Zr4FePt (I422) / r2SCAN + SOC / net spin magnetization: 0.21 T
Ag3Zn2F8 (C2/m) / r2SCAN + SOC / net spin magnetization: 0.06 T